First-principles data

formula, space group, system, theory, result
Hf₂NbTe₆, -, freestanding sheet, r²SCAN, work function 4.73 eV
ZrTiO₄, "C2/m, no. 12", -, r²SCAN, hole effective mass along the b axis 2.6 m_e; effective mass of holes in a direction inclined at 29° to [101] 4.3 m_e; effective mass of holes in a direction inclined at 5° to [101̄] 12 m_e